DFT results

| Compound | Symmetry | System | Theory | Theoretical Eg (direct) [eV] |
|---|---|---|---|---|
| cubic NaSrHfNbO₆ | #216 | +2% biaxial strain in the (001) plane | DFT-PBEsol | 2.373 |